Calculated properties

Crystal  Space group  System  Theory  Remark  Result
K3Y3TiS8  R-3m, rhombohedral  -  r²SCAN+rVV10  -  distance to the convex hull 39 meV per atom; E_coh per atom 5.05 eV per atom; mass density 2.94 g/cc
Ta4C3S2  P3m1, trigonal  -  r2SCAN  -  ΔE_f -0.85 eV per atom
Cd2OSe  I-42d, tetragonal  H_{i}  a hydrogen-like model (on r²SCAN's band mass)  a hydrogen-like estimate  donor level below the CBM 0.01 eV; depth of the defect's deepest level from the nearer band edge 0.01 eV
RbK4CuO2S  P4/mmm, tetragonal  -  r2SCAN  -  softest optical mode frequency at q = 0 (negative if unstable) 52.95 cm⁻¹; relative permittivity ε_r (electronic contribution, averaged over directions) 3.001; directionally averaged long-wavelength refractive index 1.732
TlWSbO6  Ima2  -  r2SCAN  -  electric field gradient V_zz at Tl 5.29 ×10²¹ V/m²; quadrupole asymmetry parameter for thallium 0.12; electric field gradient V_zz at W 27.8 ×10²¹ V/m²; quadrupole asymmetry parameter for tungsten 0.25; electric field gradient V_zz at Sb -4.41 ×10²¹ V/m²; quadrupole asymmetry parameter for antimony 0.42
MgGa2Se2S2  R-3m, rhombohedral  V_{Ga}  r²SCAN+rVV10 with HSE06 band edges  further charges may be stable  unpaired electron count at charge +2 1; unpaired electron count at charge +1 0.00; unpaired electron count at charge -1 0.00; unpaired electron count at charge -3 0.00
Ca2AuGa  Amm2, orthorhombic  -  r2SCAN  -  d_NN(Au–Ga) 2.67 angstrom; d_NN(Ca–Au) 3.10 angstrom; d_NN(Ca–Ga) 3.10 angstrom
ZrTiC2  P-3m1, trigonal  -  r2SCAN  -  ΔE_f -0.86 eV per atom
La2Ru2Ga2B  C2/m, monoclinic  -  r2SCAN  -  electron occupation of the 4s subshell per gallium atom 1.1; barycentre of the filled part of the Ga 4s band referenced to the Fermi energy -6.45 eV; electron occupation of the 4p subshell per gallium atom 2.1; barycentre of the filled part of the Ga 4p band referenced to the Fermi energy -2.14 eV; electron occupation of the 2p subshell per boron atom 2.1; barycentre of the filled part of the B 2p band referenced to the Fermi energy -2.86 eV
ZrTa2MoB4  Pmm2, orthorhombic  -  WC  -  N(E) within ~0.2 eV of E_F 0.215 states/eV per atom
Sr2Co(SeO3)3  P-1, triclinic  -  r²SCAN+U  -  max. phonon frequency 849 cm⁻¹; highest Γ-point LO phonon wavenumber 846 cm⁻¹; DOS-weighted average phonon frequency ω_av 330 cm⁻¹; equivalent Debye temperature for the first phonon frequency moment 633 K; largest phonon DOS gap 183 cm⁻¹; vibrational energy at 0 K 61.4 meV per atom
FrCo(SO4)2  P-1  -  HSE06  -  max abs(m) in Co atomic spheres 3.14 Bohr magnetons; max abs(m) in O atomic spheres 0.10 Bohr magnetons
TiNbZn6  P4/mmm, tetragonal  -  r2SCAN  -  total magnetic moment per atom 0.00 μB per atom
alpha-cristobalite GeO2  P41212  interstitial O  r²SCAN with HSE06 band edges  -  double donor level (2+/+) above E_v 0.80 eV; double donor level (2+/+) below E_c 4.65 eV; donor level (+/0) above E_v 1.61 eV; donor level (+/0) below E_c 3.84 eV; acceptor level (0/−) above E_v 3.58 eV; acceptor level (0/−) below E_c 1.87 eV
K2PbHgI4  C2/m, monoclinic  -  r²SCAN+rVV10 shifted to the HSE06 gap  -  threshold energy for direct absorption of 1 per micrometer 3.29 eV; calculated onset–gap separation (E_onset − E_gap) 0.23 eV; threshold energy for direct absorption of 10 per micrometer 3.94 eV; direct absorption coefficient at 589 nm 0.00 per μm; limiting efficiency of a 0.5-micrometre-thick solar cell based on the direct absorption spectrum 2.5 %
SrGa2Al2  P4/nmm, tetragonal  -  r2SCAN  -  Sr 4d PDOS at E_F (states/eV/Sr atom) 0.15; Ga 4s PDOS at E_F (states/eV/Ga atom) 0.028; Ga 4p PDOS at E_F (states/eV/Ga atom) 0.16; Al 3p PDOS at E_F (states/eV/Al atom) 0.13
potassium tetraoxorhenate(VII)  I4_1/a, tetragonal  electrons in the conduction band  r²SCAN + SOC  -  S (600 K, doping 1e+18 cm⁻³) -748 uV/K; S (600 K, doping 1e+19 cm⁻³) -550 uV/K; S (600 K, doping 1e+20 cm⁻³) -353 uV/K; S (600 K, doping 1e+21 cm⁻³) -170 uV/K
Mg5NiO6(10-1)  C2/m, monoclinic  Mg5NiO6 termination above Mg5NiO6, from the bulk band edges  HSE06  -  surface electron affinity (EA) 0.14 eV
Fe2NiTe2  -  Co substituting for Fe in a sheet, 1 in 8  PBEsol  -  substitution energy -0.03 eV
Sr5Al10Si14O48  P1, triclinic  -  HSE06  -  calculated minimum vertical gap between the valence and conduction bands 6.12 eV; calculated E_g (with SOC) 6.13 eV
CsSr2UO5  Immm, orthorhombic  -  r²SCAN+U  -  ΔE_f -3.12 eV per atom
Cs2PdSb2  Cmcm, orthorhombic  -  r²SCAN+rVV10  -  F_vib including zero-point energy at 50 K 12 meV per atom; F_vib including zero-point energy at 100 K 1 meV per atom; F_vib including zero-point energy at 200 K -36 meV per atom; F_vib including zero-point energy at 298 K -86 meV per atom; F_vib including zero-point energy at 600 K -282 meV per atom; F_vib including zero-point energy at 1000 K -602 meV per atom
Ti4SnS8  R-3m  -  r2SCAN  -  total spin moment M_spin with spin–orbit coupling (SOC) 0.81 μB per formula unit
BaCu3O4  Cmmm, orthorhombic  +1.5% [001] uniaxial strain  PBEsol+DMFT  -  long-time d-shell moment in the paramagnet (maximum over sites) 0.456 Bohr magnetons; largest instantaneous d-shell moment m_inst 0.910 Bohr magnetons; mass enhancement m*/m 3.131
BiCu2Cl6  C2, monoclinic  -  r²SCAN+U+rVV10  -  occupied Cl 3p band center relative to the valence band maximum -2.57 eV
Ag2CdO4  I4_1/amd, tetragonal  -  r²SCAN + SOC  The undoped crystal's own electrons and holes change the coefficient by 10 μV/K or more up to 10¹⁸ per cm³ at 600 K and up to 10²⁰ at 900 K, and the second set's often at heavier doping and lower temperature too. Those values, of which some even have their sign reversed, hang on the gap, and on giving electrons and holes the same relaxation time. r2SCAN usually makes a gap too narrow. HSE06 gives these bands a gap of 1.99 eV  electrical conductivity per relaxation time σ/τ of the undoped material at 600 K 0.0087 ×10¹⁸ per Ω m s; electrical conductivity per relaxation time σ/τ of the undoped material at 900 K 0.21 ×10¹⁸ per Ω m s
Hg3CdSe2Te2  R3m, rhombohedral  in the unit cell of Hg3ZnSe2Te2  r2SCAN  -  softest optical mode frequency at q = 0 (negative if unstable) 12.23 cm⁻¹
molybdite (molybdic anhydride)  -  -  r²SCAN+rVV10  -  electron occupation of the 4d subshell per molybdenum atom 3.4; occupied Mo 4d band center relative to the valence band maximum -4.17 eV; electron occupation of the 2p subshell per oxygen atom 4.7; occupied O 2p band center relative to the valence band maximum -2.59 eV
hafnium zirconate  Pc, monoclinic  W_{Hf}-Ga_{Hf} pair, ordered alloy phase  r2SCAN  some electrons of Ga_Hf–W_Hf(-4) may be the host's own; some electrons of W_Hf(-3) may be the host's own; a level of Ga_Hf–W_Hf may be missing  binding energy (Ga_{Hf}^- + W_{Hf}^3- ⇌ (Ga_{Hf}-W_{Hf})^4-, energy released on pairing) -0.21 eV
Ba2CeMoO6  I4/m  -  HSE06  -  calculated E_gap 1.31 eV
Hf4GeC3  P6_3/mmc, hexagonal  -  r2SCAN  -  Hf 5d PDOS at E_F (states/eV/Hf atom) 0.33; Ge 4s PDOS at E_F (states/eV/Ge atom) 0.015; Ge 4p PDOS at E_F (states/eV/Ge atom) 0.22; C 2p PDOS at E_F (states/eV/C atom) 0.077
GaN covered by amorphous La0.7Ti0.3O1.41N0.16  -  -  r²SCAN with hybrid band edges  a learned potential made the glass; this method failed a lab check: barrier for electrons  CBO (barrier for electrons) 1.522 eV